{"formula": "fluorite-type PtSn2", "case": "+2.4% (110) biaxial strain", "xc": "optB88-vdW", "lowest zone-centre optic mode frequency (negative when imaginary) [cm^-1]": 95.24}
{"formula": "rhombohedral Nb8CuNi3Ga12", "sg": "R-3m", "xc": "r²SCAN", "formation energy from the elements [eV/atom]": -0.5}
{"formula": "monoclinic ScZrCu2", "sg": "Pm", "xc": "r²SCAN", "modulus of rigidity (G) [GPa]": 38.2, "Young modulus [GPa]": 102, "negative ratio of transverse to axial strain": 0.33, "D_calc [g/cc]": 6.30, "bulk modulus (K) [GPa]": 98.0, "universal anisotropy factor AU": 2.6}
{"formula": "Sc2Hf2Rh3", "sg": "R-3m", "xc": "r²SCAN", "ε1 at 633 nm": 2.4, "imaginary part of the dielectric function at 633 nm": 18}